{"compound": "Pt₃Zr₃Sb₄", "space_group": "I4̄3d, No. 220", "method": "the learned potential PET-MAD (at r2SCAN's structures)", "formation energy predicted by a machine-learning potential [eV/atom]": -0.902, "MLIP energy relative to the mixture or to the other trial [meV/atom]": 19, "MLIP pressure at the DFT cell [GPa]": -0.3}